First-principles data

Within r2SCAN, tetragonal NaMgAsO4 (I-4, No. 82) is found to have a mh* (ab plane) of 11 m_e and an effective hole mass along the crystallographic c axis of 18 m_e.

Within r2SCAN, monoclinic Zr2S3 (C2/m, No. 12) is found to have an average Bader charge of Zr of 1.94 e and an average Bader charge of S of -1.29 e.

Within r2SCAN+rVV10, triclinic AuIBr3 (P1, No. 1) is found to have an Au 5d PDOS at EF (states/eV/Au atom) of 0.035, an I 5p PDOS at EF (states/eV/I atom) of 0.29 and a Br 4p PDOS at EF (states/eV/Br atom) of 0.035.

Within r2SCAN, the Co 2p core level of CoSn3 (Cmce) (reference: CoTe2, in space group 164) is found to have a BE relative to EF of 777.92 eV, a ΔBE of -0.14 eV, a core-level shift excluding final-state screening of 0.15 eV and a final-state contribution to the core-level shift of -0.29 eV.

monoclinic CsZnH3 (P21/c, No. 14) was studied in r2SCAN, where its volume equals 20.0 Å³/atom.

Within r2SCAN+rVV10, triclinic C17H14N2O3 (P-1, No. 2) is found to have a me* at 3° from a of 1.5 m_e, an electron effective mass at 18° from [01−1] of 15 m_e and an electron effective mass at 17° from [011] of 49 m_e.

Si_Zn in Zn2SiO4-III (Δμ at the growth limit of lowest defect ΔHf) was studied in r2SCAN with HSE06 band edges (remark: further charges may be stable), where its E_form at the VBM (q = +2) equals -4.38 eV.

Ca6Se3TeS2 (C2/m) was studied in WC (remark: doubtful: it includes the strain energy of another functional's geometry), where its enthalpy of formation equals -2.02 eV per atom.

Within r2SCAN, tetragonal ZrRh4Zn2Ga (P4/mmm, No. 123) is found to have a reflectivity (450 nm) of 51 %, a reflectivity (550 nm) of 53 %, a reflectivity (633 nm) of 48 % and a reflectivity (650 nm) of 48 %.

trigonal VMo2Se2S4 (P3m1, No. 156) was studied in r2SCAN+rVV10, where its local magnetic moment on V equals 0.97 μB.

rhombohedral Sr2PtRh3 (R-3m, No. 166) was studied in HSE06, where its volume equals 19.0 Å³/atom.

Within r2SCAN+rVV10, rhombohedral CoThCl (R-3m, No. 166) is found to have an energy barrier for interlayer sliding of 1.32 meV/Å^2 and a barrier height for layer gliding (at the higher-barrier gap where there are two) of 1.32 meV/Å^2.

Within r2SCAN+rVV10, Cs2GeI2Cl4 (I4/mmm) is found to have a Cs 5p electron count per atom (filled states) of 6.0, an occupied Cs 5p band centre relative to the VBM of -6.97 eV, a Ge 4s electron count per atom (filled states) of 1.2, an occupied Ge 4s band centre relative to the VBM of -9.27 eV, a Ge 4p electron count per atom (filled states) of 2.1 and an I 5p electron count per atom (filled states) of 5.3.

Within r2SCAN, orthorhombic Ta14NbIr (Cmmm, No. 65) is found to have a reflectivity (450 nm) of 50 %, a reflectivity (550 nm) of 53 %, a reflectivity (633 nm) of 55 % and a reflectivity (650 nm) of 56 %.

The (120) facet of orthorhombic Ni3Ga2As (Pnma, No. 62) (non-spin-polarized) was studied in PBEsol, where its WF equals 4.67 eV.

Within rVV10, monoclinic SnPtS2TeSe (C2/m, No. 12) (ε_[010] = -2.4%, uniaxial) (remark: without LO-TO splitting) is found to have a maximum zone-center phonon frequency (no LO-TO splitting) of 282 cm⁻¹.

Recoil-free γ-ray resonance absorption by antimony-121 in hexagonal Y6AlSb2 (P-62m, No. 189) was studied in r2SCAN+rVV10, where its isomeric shift of Sb referred to InSb equals 1.84 mm/s, its eQV_zz(Sb) equals -0.85 mm/s, its electric field gradient Vzz at Sb equals 1.94 ×10²¹ V/m² and its (Vxx − Vyy)/Vzz at the Sb site equals 0.00.

Within HSE06, monoclinic Sr2V3O9 (Cc, No. 9) is found to have a calculated band gap of 3.11 eV.

Within r2SCAN, monoclinic ordered AgInSe0.5S1.5 (C2, No. 5) is found to have an enthalpy of formation of -0.57 eV per atom.

Within r2SCAN, rhombohedral AuTaF6 (R-3, No. 148) (remark: has imaginary modes) is found to have a min. phonon freq. (imag. as negative) of -23 cm⁻¹ and a phonon cut-off frequency ν_max of 681 cm⁻¹.

Within r2SCAN+rVV10, orthorhombic TeO2 (Pmc21, No. 26) is found to have an effective mass of electrons of 0.97 m_e.

the a-Si0.6Sc0.4O1.8/Si3Ge insulator-semiconductor interface was studied in r2SCAN with hybrid band edges (remark: a learned potential made the glass; this method failed its lab check), where its conduction band discontinuity (barrier for electrons) equals 2.685 eV and its valence band discontinuity (barrier for holes) equals 4.253 eV.

Within LDA, monoclinic ordered Zr0.5Ti0.5AsSe (C2/m, No. 12) (remark: doubtful: it includes the strain energy of another functional's geometry) is found to have an enthalpy of formation of -1.05 eV per atom.

monoclinic CsSbP2S7 (C2, No. 5) was studied in r2SCAN+rVV10, where its calculated SOC-corrected minimum direct gap equals 2.31 eV.